DFT results

Formula; Symmetry; Theory; Result
Ni7PdPt3; P1; DFT-r2SCAN; "distance to the convex hull 34 meV/atom; atomization energy per atom 4.94 eV per atom; N(E_F) 1.10 per eV per atom; unenhanced Sommerfeld coefficient γ 28.5 mJ/(mol K²); mass per unit volume 13.37 g/cm^3; formation enthalpy with spin-orbit coupling -0.054 eV per atom"
FeCo5; P4/mmm; DFT-r2SCAN; "distance to the convex hull 74 meV/atom; atomization energy per atom 4.72 eV per atom; N(E_F) 0.61 per eV per atom; unenhanced Sommerfeld coefficient γ 8.70 mJ/(mol K²); mass per unit volume 8.82 g/cm^3"
MgCo4Ga5; P4/mmm; DFT-r2SCAN; "distance to the convex hull 61 meV/atom; atomization energy per atom 3.62 eV per atom; N(E_F) 0.38 per eV per atom; unenhanced Sommerfeld coefficient γ 9.0 mJ/(mol K²); mass per unit volume 7.83 g/cm^3"
HfTi3Cu2; P4mm; DFT-r2SCAN; "distance to the convex hull 14 meV/atom; atomization energy per atom 4.81 eV per atom; N(E_F) 0.47 per eV per atom; unenhanced Sommerfeld coefficient γ 6.72 mJ/(mol K²); mass per unit volume 7.76 g/cm^3; formation enthalpy with spin-orbit coupling -0.113 eV per atom"
Re2OBr8; P-1; r2SCAN+rVV10; "distance to the convex hull 28 meV/atom; atomization energy per atom 3.31 eV per atom; N(E_F) 0.20 per eV per atom; unenhanced Sommerfeld coefficient γ 5.2 mJ/(mol K²); mass per unit volume 5.49 g/cm^3; formation enthalpy with spin-orbit coupling -0.514 eV per atom"
Pr6Fe13Pb; I4/mcm; DFT-r2SCAN; "distance to the convex hull 26 meV/atom; N(E_F) 0.71 per eV per atom; unenhanced Sommerfeld coefficient γ 33.6 mJ/(mol K²); mass per unit volume 7.41 g/cm^3; net non-4f magnetic moment 0.00 μB per formula unit"
Ca3ZnO; Pm-3m; DFT-r2SCAN; "distance to the convex hull 55 meV/atom; atomization energy per atom 3.45 eV per atom; N(E_F) 0.52 per eV per atom; unenhanced Sommerfeld coefficient γ 6.10 mJ/(mol K²); mass per unit volume 3.02 g/cm^3"
CaAu3Sn3; P21/m; DFT-r2SCAN; "distance to the convex hull 75 meV/atom; atomization energy per atom 3.50 eV per atom; N(E_F) 0.36 per eV per atom; unenhanced Sommerfeld coefficient γ 6.02 mJ/(mol K²); mass per unit volume 9.86 g/cm^3; formation enthalpy with spin-orbit coupling -0.343 eV per atom"
BaPd2AuP; P4/nmm; DFT-r2SCAN; "distance to the convex hull 25 meV/atom; atomization energy per atom 4.17 eV per atom; N(E_F) 0.58 per eV per atom; unenhanced Sommerfeld coefficient γ 6.80 mJ/(mol K²); mass per unit volume 9.29 g/cm^3; formation enthalpy with spin-orbit coupling -0.762 eV per atom"
Ta3Rh4In; Pmma; DFT-r2SCAN; "distance to the convex hull 69 meV/atom; atomization energy per atom 6.47 eV per atom; N(E_F) 0.63 per eV per atom; unenhanced Sommerfeld coefficient γ 11.92 mJ/(mol K²); mass per unit volume 14 g/cm^3; formation enthalpy with spin-orbit coupling -0.473 eV per atom"
Ag2ZnIn; P4mm; DFT-r2SCAN; "distance to the convex hull 59 meV/atom; atomization energy per atom 2.40 eV per atom; N(E_F) 0.26 per eV per atom; unenhanced Sommerfeld coefficient γ 2.40 mJ/(mol K²); mass per unit volume 9.06 g/cm^3"
La6In2CN; Fm-3m; DFT-r2SCAN; "distance to the convex hull 0.0 meV/atom; atomization energy per atom 4.83 eV per atom; N(E_F) 0.46 per eV per atom; unenhanced Sommerfeld coefficient γ 10.8 mJ/(mol K²); mass per unit volume 6.42 g/cm^3"
Sr2AgIn4Al3; P-4m2; DFT-r2SCAN; "distance to the convex hull 53 meV/atom; atomization energy per atom 3.01 eV per atom; N(E_F) 0.28 per eV per atom; unenhanced Sommerfeld coefficient γ 6.6 mJ/(mol K²); mass per unit volume 5.43 g/cm^3"
Mn2WSe4; P1; DFT-r2SCAN; "distance to the convex hull 258 meV/atom; atomization energy per atom 4.05 eV per atom; N(E_F) 0.25 per eV per atom; unenhanced Sommerfeld coefficient γ 4.13 mJ/(mol K²); mass per unit volume 6.59 g/cm^3; formation enthalpy with spin-orbit coupling -0.534 eV per atom"
Ca3Zn3Al2; Pnma; DFT-r2SCAN; "distance to the convex hull 46 meV/atom; atomization energy per atom 2.52 eV per atom; N(E_F) 0.57 per eV per atom; unenhanced Sommerfeld coefficient γ 10.64 mJ/(mol K²); mass per unit volume 3.30 g/cm^3"
BiSc4N3; P63/mmc; DFT-r2SCAN; "distance to the convex hull 129 meV/atom; atomization energy per atom 5.81 eV per atom; N(E_F) 0.32 per eV per atom; unenhanced Sommerfeld coefficient γ 6.08 mJ/(mol K²); mass per unit volume 6.21 g/cm^3; formation enthalpy with spin-orbit coupling -1.709 eV per atom"